Simulation summary

| Formula | Space group | Functional | Result |
|---|---|---|---|
| HoB2C2 | P4/mbm | r²SCAN | field gradient Vzz (B) 1.43 ×10²¹ V/m²; field gradient's asymmetry (B) 0.24; quadrupole coupling size (B) 1.40 MHz; highest NQR line (B) 0.709 MHz; field gradient Vzz (C) 1.82 ×10²¹ V/m²; field gradient's asymmetry (C) 0.19 |
| Ca3Pt4Sn4 | I-43m | r²SCAN | field gradient Vzz (Ca) -4.57 ×10²¹ V/m²; field gradient's asymmetry (Ca) 0.00; quadrupole coupling size (Ca) 4.51 MHz; highest NQR line (Ca) 0.966 MHz; field gradient Vzz (Sn) -20.6 ×10²¹ V/m²; field gradient's asymmetry (Sn) 0.00 |
| Mg₅Y₄Sr | P4/mmm | r²SCAN | field gradient Vzz (Sr) -4.68 ×10²¹ V/m²; field gradient's asymmetry (Sr) 0.00; quadrupole coupling size (Sr) 34.5 MHz; highest NQR line (Sr) 5.75 MHz |